Computed values

Compound; Symmetry; Case; Theory; Remark; Result; experiment
CaMnRuSi2; I-4m2; spins up-up-down; DFT (PBEsol); -; magnetic moment per atom 0.16 μB/atom; -
Pd(110)/ScAuSn(110) stack; -; -; r2SCAN+rVV10; -; "shortest nearest-neighbour distance across the interface 2.50 Å; interfacial dipole energy 0.66 eV"; -
Zr₂AlC; No. 166; -; DFT (r2SCAN); -; bulk modulus K 127 GPa; -
Nb2ZnIn; I4/mmm; -; DFT (r2SCAN); -; atomic volume 17.7 Å³/atom; -
ZnAl₂GeN₄; No. 121; C(N); hybrid DFT (HSE06); further charges may be stable; "transition level ε(0/+2) measured from the VBM 0.41 eV; transition level ε(0/+2) measured down from the CBM 3.82 eV; transition level ε(-1/0) measured from the VBM 1.74 eV; transition level ε(-1/0) measured down from the CBM 2.49 eV"; -
Ti₂V₂O₇; No. 12; -; r2SCAN + spin-orbit coupling; -; m_orb(V) for M ∥ b -0.031 Bohr magnetons; -
Y₈InS₄; No. 87; -; r2SCAN+rVV10; -; resistivity–mean free path product along the worst axis 50.2 ×10⁻¹⁶ Ω m²; -
Y₃Ir₂AgIn₃(101̄0); No. 189; 6.6 Å slab; DFT (r2SCAN); -; calculated bandgap 0.00 eV; -
LaMgAu₂Zn; No. 119; -; DFT (r2SCAN); -; calculated band gap with SOC 0.00 eV; -
Y2CoRu3P4; C222; +2% biaxial strain in the (001) plane; hybrid DFT (HSE06); without LO-TO splitting; ω_max(Γ) 423 1/cm; -
Ag4TeS7; P1; +1.2% biaxial strain in the (001) plane; DFT (PBEsol); doubtful; "mean high-frequency relative permittivity 9.827; static refractive index n(0) averaged over directions 3.135"; -
MnFe₆Ge₂; No. 164; -; DFT (r2SCAN); -; atomic volume 12.1 Å³/atom; -
KPO2F2; Pnma; electrons; r2SCAN + spin-orbit coupling; -; "Seebeck coefficient α for a doping density of 1e+18/cm³ at 600 K -511 uV/K; Seebeck coefficient α for a doping density of 1e+19/cm³ at 600 K -314 uV/K; Seebeck coefficient α for a doping density of 1e+20/cm³ at 600 K -136 uV/K"; -
ordered Sn₀.₁₂₅Si₀.₈₇₅; No. 10; As(Si) (site 5 of 7), 1 of 28 replaced; hybrid DFT (HSE06); -; calculated energy gap between occupied and unoccupied states 0.000 eV; -
AlHI; No. 2; -; hybrid DFT (HSE06); -; "calculated minimum direct band gap 3.27 eV; calculated band gap with SOC 2.87 eV; calculated lowest direct energy gap with spin–orbit effects 3.23 eV"; -
beryllium telluride (BeTe); No. 164; -; B3PW91; -; calculated minimum direct energy gap 3.789 eV; BeTe (F-43m): smallest direct gap = 4.1 eV (298 K)
Ba₂Pt₄In₃Ge; No. 115; -; DFT (r2SCAN); -; "Ba-5d N(EF) per eV per Ba atom 0.46; Pt-5d N(EF) per eV per Pt atom 0.26; In-5s N(EF) per eV per In atom 0.094; In-5p N(EF) per eV per In atom 0.47; Ge-4s N(EF) per eV per Ge atom 0.029; Ge-4p N(EF) per eV per Ge atom 0.68"; -
scandium carbodiimide (Sc₂(CN₂)₃); No. 167; Alᵢ; DFT (r2SCAN); with one Sc atom pushed out of its site, may include the filling of a band; voltage for inserting one aluminum atom -0.52 V; -
Y₃Ru₂Sn; No. 123; -; DFT (r2SCAN); -; "Vzz(Ru) 3.18 ×10²¹ V/m²; EFG asymmetry (Ru) 0.00; size of the Ru NMR quadrupolar coupling CQ 35.3 MHz; highest Ru NQR frequency 10.6 MHz; Vzz(Sn) -6.88 ×10²¹ V/m²; EFG asymmetry (Sn) 0.00"; -
Ba₇Sc(BO₃)₆; No. 148; -; hybrid DFT (HSE06); -; calculated band gap in one spin channel 6.31 eV; -
Cr₆O; No. 162; -; PBEsol+DMFT; -; calculated bandgap 0.00 eV; -
CH₆N₆O₅; No. 2; -; r2SCAN+rVV10 shifted to the HSE06 gap; -; "refractive index extrapolated to infinite wavelength 1.73; optical permittivity ε_opt 2.98; index of refraction n for 589 nm light 1.76; long-wavelength birefringence 0.331; birefringence (λ = 589 nm) 0.367; Vd 29"; -
amorphous La49Zr25Al15Hf11 oxynitride with 6% N; -; -; r2SCAN with HSE06's shift; a learned potential made the glass; "calculated Tauc band gap 4.525 eV; real part of the refractive index at 633 nm 2.074"; -
BaSr₅SSe₃Te₂; No. 8; -2.4% strain applied along the [100] axis; r2SCAN+D4; -; "E(ε) − E(0) 5.194 meV atom⁻¹; uniaxial normal stress (compression negative) -2.144 GPa"; -